First-principles data

According to DFT (LDA), FeRhPd₂ in #123 (120-degree spiral spin configuration) (remark: doubtful) has an energy referenced to the calculation started from parallel spins of 34.99 meV per Fe atom.